Simulation summary

Within r2SCAN+rVV10, Cr3 O16 Se9 Si11 in C2/m, #12 is found to have a magnetic moment of 0.00 μB per formula unit.